Calculated properties

monoclinic AuCs4HCl2 (P2/m, #10) by r2SCAN+rVV10 -> Bader partial charge averaged over Cs sites 0.81 e, Bader partial charge averaged over Au sites -0.78 e, Bader partial charge averaged over H sites -0.78 e, Bader partial charge averaged over Cl sites -0.85 e
orthorhombic Ni4Sc2YSi4 (Immm, #71) by r²SCAN -> Bader partial charge averaged over Y sites 1.66 e, Bader partial charge averaged over Sc sites 1.57 e, Bader partial charge averaged over Ni sites -0.56 e, Bader partial charge averaged over Si sites -0.64 e
monoclinic C10H22Cl4N2Pd (P21/c, #14) by r2SCAN+rVV10 -> Bader partial charge averaged over N sites -1.11 e, Bader partial charge averaged over H sites 0.12 e, Bader partial charge averaged over Pd sites 0.66 e, Bader partial charge averaged over C sites 0.12 e, Bader partial charge averaged over Cl sites -0.57 e
triclinic Rb2BiCl5O20 (P-1, #2) by r²SCAN -> Bader partial charge averaged over Rb sites 0.94 e, Bader partial charge averaged over Bi sites 2.19 e, Bader partial charge averaged over Cl sites 3.31 e, Bader partial charge averaged over O sites -1.03 e
monoclinic BaPdP2O8 (C2/m, #12) by r²SCAN -> Bader partial charge averaged over Ba sites 1.72 e, Bader partial charge averaged over Pd sites 1.69 e, Bader partial charge averaged over P sites 3.86 e, Bader partial charge averaged over O sites -1.39 e
orthorhombic Bi2Pu (Cmcm, #63) by r2SCAN+rVV10 -> Bader partial charge averaged over Pu sites 1.20 e, Bader partial charge averaged over Bi sites -0.60 e
Ca2Ir3PtGe4 (P-4m2) by r²SCAN -> Bader partial charge averaged over Ca sites 1.44 e, Bader partial charge averaged over Ir sites -1.15 e, Bader partial charge averaged over Pt sites -0.84 e, Bader partial charge averaged over Ge sites 0.35 e
hexagonal Pt3Gd5 (P63/mcm, #193) by r²SCAN -> Bader partial charge averaged over Gd sites 1.32 e, Bader partial charge averaged over Pt sites -2.20 e
ScTiB4 (Immm) by r²SCAN -> Bader partial charge averaged over Sc sites 1.57 e, Bader partial charge averaged over Ti sites 1.54 e, Bader partial charge averaged over B sites -0.78 e
orthorhombic Mo2DyKO8 (Pbcn, #60) by r²SCAN -> Bader partial charge averaged over K sites 0.90 e, Bader partial charge averaged over Dy sites 2.29 e, Bader partial charge averaged over Mo sites 2.75 e, Bader partial charge averaged over O sites -1.09 e
Mg4Pt5Al (P4/mmm) by r²SCAN -> Bader partial charge averaged over Mg sites 1.62 e, Bader partial charge averaged over Pt sites -1.74 e, Bader partial charge averaged over Al sites 2.23 e
InB4O7 (Pmn21) by r²SCAN -> Bader partial charge averaged over In sites 1.48 e, Bader partial charge averaged over B sites 2.44 e, Bader partial charge averaged over O sites -1.61 e
monoclinic C6H12F6N2OSi (P21, #4) by r2SCAN+rVV10 -> Bader partial charge averaged over N sites -1.19 e, Bader partial charge averaged over H sites 0.41 e, Bader partial charge averaged over Si sites 3.41 e, Bader partial charge averaged over C sites 0.09 e, Bader partial charge averaged over O sites -1.25 e, Bader partial charge averaged over F sites -0.86 e
monoclinic GaFe2Sc8 (C2/m, #12) by r²SCAN -> Bader partial charge averaged over Sc sites 1.13 e, Bader partial charge averaged over Fe sites -3.23 e, Bader partial charge averaged over Ga sites -2.60 e
Al2Te3 (Cc) by r2SCAN+rVV10 -> Bader partial charge averaged over Al sites 1.98 e, Bader partial charge averaged over Te sites -1.32 e
monoclinic Pt3P2 (C2/c, #15) by r²SCAN -> Bader partial charge averaged over Pt sites -0.21 e, Bader partial charge averaged over P sites 0.31 e